Q: What does r2SCAN+U give for CrNbO4 in C2/m (at 300 K)?
A: The lattice thermal conductivity (a) is 18 W/(m K), the lattice thermal conductivity (b) is 28 W/(m K) and the lattice thermal conductivity (c) is 17 W/(m K).

Q: What does r2SCAN+rVV10 give for CdSnAsP in R3m (T/K = 300) (remark: metallic, and in good metals electrons carry most of the heat; the lattice part leaves out scattering by electrons, so may be too high)?
A: The lattice thermal conductivity is 9.9 W/(m K), the isotopically pure lattice thermal conductivity is 10 W/(m K), the lattice thermal conductivity in 100 nm grains is 4.4 W/(m K), the lattice thermal diffusivity is 6.9 mm²/s, the isochoric heat capacity is 1.44 MJ/(m³ K) and the heat capacity weighted anharmonic linewidth percent of frequency is 1.1.